DFT results

According to HSE06 fit to orders, Cr1 Mg1 O4 V1 (Imma, #74) (transition: Curie) has a TC^MFA (HSE06 total-energy mapping) of 149 K, a Curie–Weiss temperature ΘCW from a spin-model fit to HSE06 energies of magnetic orders of -157 K and a spin-wave bandwidth (HSE06, total-energy mapping) of 54 meV.